{"compound": "sodium hydrazinidoborane (NaBN2H6)", "space_group": "P21/c, monoclinic", "method": "r2SCAN", "remark": "without LO-TO splitting", "maximum zone-center phonon frequency (no LO-TO splitting) [cm^-1]": 3490}
{"compound": "ZnBeTe2", "space_group": "Pmc21, orthorhombic", "method": "r2SCAN+rVV10", "remark": "without LO-TO splitting", "maximum zone-center phonon frequency (no LO-TO splitting) [cm^-1]": 470}
{"compound": "Be2Nb", "space_group": "P6/mmm", "method": "HISS", "remark": "without LO-TO splitting", "maximum zone-center phonon frequency (no LO-TO splitting) [cm^-1]": 728}
{"compound": "Ta2MoSe4Te2", "space_group": "P3m1", "system": "-3.6% uniaxial strain along [11-20], other dimensions held", "method": "rVV10", "remark": "without LO-TO splitting", "maximum zone-center phonon frequency (no LO-TO splitting) [cm^-1]": 272}